DFT results

InGaAs2(112) [zincblende (110)]/InVO4(001) by r2SCAN+rVV10 → ideal work of separation 1.02 J/m², shortest nearest-neighbor distance across the interface 1.81 angstrom, interface dipole -0.11 eV
CuSe2(010)/CaF2(111) by r2SCAN+rVV10 (remark: this method failed a lab check: work of separation) → ideal work of separation 0.24 J/m²